Within r2SCAN meta-GGA, Hf3SiC2 in P63/mmc, #194 is found to have a volume of the unit cell of 174.1 Å³ and a number of formula units Z of 2.
Within r2SCAN meta-GGA, Ba2ZnF6 in Cmce, #64 is found to have a volume of the unit cell of 542.9 Å³, a number of formula units Z of 4 and a volume per atom of 15.08 Å³.